{"compound": "BaO₃V", "space_group": "P6₃/mmc", "system": "double counting: following, kelvin: 600", "method": "PBEsol+DMFT at 600 K", "magnetic-ion share of the DMFT DOS at the gap edge where that share is smaller (0 if gapless or if a wide band sets the gap) [%]": 0.0, "electronic heat capacity coefficient by DMFT [mJ/(mol K²)]": 13.5}
{"compound": "Be₃Mg₃Pt₂", "space_group": "R3̄m", "system": "element: Pt", "method": "PBEsol, harmonic, at constant volume", "constant-volume heat capacity at 298 K (PBEsol, harmonic approximation) [J/(mol K)]": 170.4}
{"compound": "AlCrF₄Li₆O₄", "space_group": "P2/c", "method": "harmonic phonons (r2SCAN+U, with PBEsol+U's Born charges)", "⟨ω_ph⟩ (r2SCAN+U) [cm⁻¹]": 381, "maximum phonon frequency ω_max calculated with r²SCAN+U [cm⁻¹]": 762, "zero-point vibrational energy (ZPVE) calculated with r2SCAN+U [meV/atom]": 70.8, "harmonic isochoric heat capacity at 298 K from r2SCAN with a Hubbard U correction [J/(mol K)]": 301}
{"compound": "face-centered cubic Rh", "system": "under 20 GPa", "lab value": "Rh (Fm-3m) at ambient pressure: heat capacity = 25.5 J/(mol K) (293 K, labelled c_v in source), standard entropy = 32 J/(mol K) (298 K); Rh (fcc (A1), Fm-3m) at ambient pressure: linear thermal expansion coefficient = 8.5 10⁻⁶/K (273 to 373 K); Rh (fcc, Fm-3m) at ambient pressure: Grüneisen parameter = 2.3 (293 K)", "method": "GGA-PBEsol", "average linear thermal expansion coefficient at 300 K [×10⁻⁶ K⁻¹]": 5.443, "Gruneisen gamma at 300 K": 2.092, "C_P(T = 300 K) [J/(mol K)]": 24.00, "entropy S at T = 298.15 K [J/(mol K)]": 27.74}